1. MnF4 (Cmce): r²SCAN+U density 3.72 g/cm³
2. VReCl6 (P-31m): r²SCAN+U density 3.39 g/cm³
3. NaNdO2 (I4_1/amd): r2SCAN density 5.36 g/cm³, energy above competing phases -97 meV/atom
4. Ba2BiTe (P63/mmc): r²SCAN+rVV10 density 5.76 g/cm³, energy above competing phases 66 meV/atom, cohesive energy 3.92 eV/atom
5. Ba3ZrTi2O9 (Cm): r2SCAN density 6.10 g/cm³, energy above competing phases 5 meV/atom, cohesive energy 6.58 eV/atom
6. hexagonal Ge2Sb2Te5: PBE density 6.07 g/cm³, energy above competing phases 4 meV/atom, cohesive energy 2.88 eV/atom [observed: density = 6.441 g/cm³ (trigonal, X-ray density)]
7. Tc (Im-3m): r2SCAN density 11.30 g/cm³, cohesive energy 6.03 eV/atom, states at Fermi level 1.326 per eV per atom [observed: Tc (P63/mmc): cohesive energy = 678 kJ/mol, or 7.03 eV per atom (atomisation enthalpy); Tc (hex, P63/mmc): density = 11.5 g/cm³]
8. Ba3B2N4 (Pnna): r2SCAN density 6.04 g/cm³, energy above competing phases 504 meV/atom, cohesive energy 4.90 eV/atom
9. Si7P3H13 (P1): r2SCAN density 1.12 g/cm³, energy above competing phases 27 meV/atom, cohesive energy 3.20 eV/atom
10. Ni(OH)2 (P41212): r2SCAN density 4.34 g/cm³, energy above competing phases 22 meV/atom, cohesive energy 4.08 eV/atom [observed: Ni(OH)2 (β, P-3m1): density = 3.946 g/cm³]
11. Rb2Cd5In3O10 (Pm): r2SCAN density 7.22 g/cm³, energy above competing phases 47 meV/atom, cohesive energy 3.57 eV/atom, states at Fermi level 0.05 per eV per atom
12. SrB2C6 (Fmm2): r2SCAN density 2.69 g/cm³, energy above competing phases 7 meV/atom, cohesive energy 6.88 eV/atom, states at Fermi level 0.01 per eV per atom
13. Na2SnTeO6 (P2_1/c): r2SCAN density 5.65 g/cm³, energy above competing phases 43 meV/atom, cohesive energy 4.11 eV/atom
14. Li4O (R-3m): r2SCAN density 1.21 g/cm³, cohesive energy 2.85 eV/atom, states at Fermi level 0.123 per eV per atom
15. ScAgGe (F-43m): r²SCAN+rVV10 density 6.27 g/cm³, energy above competing phases 205 meV/atom, cohesive energy 4.23 eV/atom, states at Fermi level 0.07 per eV per atom
16. SrCa2P2 (P-3m1): LAK density 2.64 g/cm³
17. Cs2PoO3 (P6_3): r2SCAN density 5.34 g/cm³, energy above competing phases 19 meV/atom, cohesive energy 3.41 eV/atom
18. Zn4PdO5 (P4_2/mmc): r2SCAN density 6.21 g/cm³, cohesive energy 3.81 eV/atom
19. Li2SnTe2 (P-3m1): r²SCAN+rVV10 density 4.85 g/cm³, energy above competing phases 31 meV/atom, cohesive energy 3.13 eV/atom
20. KPd2Se3 (R-3m): optB86b-vdW density 5.44 g/cm³, energy above competing phases 8 meV/atom
21. LuTiNi2H6 (Amm2): r2SCAN density 7.55 g/cm³, cohesive energy 3.67 eV/atom, states at Fermi level 0.27 per eV per atom
22. OsIr3Al4 (Im-3m): r2SCAN density 13.57 g/cm³, energy above competing phases -12 meV/atom, cohesive energy 6.43 eV/atom, states at Fermi level 0.14 per eV per atom
23. Heusler LuCu2In (Fm-3m): r2SCAN density 10.12 g/cm³, energy above competing phases 39 meV/atom, cohesive energy 3.98 eV/atom, states at Fermi level 0.33 per eV per atom
24. Li3Mn2RhP3 (P4/nmm): r2SCAN density 3.80 g/cm³, energy above competing phases 47 meV/atom, cohesive energy 3.74 eV/atom, states at Fermi level 0.30 per eV per atom
25. LuYBi2 (R-3m): PBE density 9.12 g/cm³, energy above competing phases 0 meV/atom, cohesive energy 4.17 eV/atom, states at Fermi level 0.15 per eV per atom
26. Mn5Si3C (P6_3/mcm): LDA density 6.87 g/cm³, states at Fermi level 0.97 per eV per atom
27. RbMoO3F (P1): r2SCAN density 4.13 g/cm³, energy above competing phases 0 meV/atom, cohesive energy 5.06 eV/atom
28. RbPCl6 (R-3m): r²SCAN+rVV10 density 2.69 g/cm³, energy above competing phases 35 meV/atom, cohesive energy 2.67 eV/atom
29. TeI2Br2 (P-1): r²SCAN+rVV10 density 4.71 g/cm³, energy above competing phases 6 meV/atom, cohesive energy 1.91 eV/atom
30. YCuGe (P6_3/mmc): r2SCAN density 6.52 g/cm³, energy above competing phases -61 meV/atom, cohesive energy 4.74 eV/atom, states at Fermi level 0.29 per eV per atom
31. ThIrP (I41md): r2SCAN density 12.57 g/cm³, energy above competing phases -78 meV/atom, cohesive energy 6.89 eV/atom, states at Fermi level 0.53 per eV per atom
32. Sc2Pd2Hg (P4mm): r²SCAN+rVV10 density 8.98 g/cm³, energy above competing phases 97 meV/atom, cohesive energy 4.33 eV/atom, states at Fermi level 0.53 per eV per atom